DFT results

Experiment gives RbI (Fm-3m) a shear modulus of 5.02 GPa (rock salt, 300 K, Hill average of measured single-crystal constants, ultrasonic pulse), a Young's modulus of 13.04 GPa (NaCl structure, polycrystal, 298 K, Voigt-Reuss-Hill average of single-crystal constants, from single-crystal elastic constants), a C11 of 25.8 GPa (295 K), a C12 of 3.82 GPa (cubic, single crystal, 300 K) and a C44 of 2.8 GPa (295 K). Within LDA, B1 rubidium iodide is found to have a VRH shear modulus G of 6.22 GPa, a Hill Young's modulus EH of 16.35 GPa, a second-order elastic constant C11 of 37.58 GPa, a second-order elastic constant C12 of 3.15 GPa and a second-order elastic constant C44 of 2.63 GPa.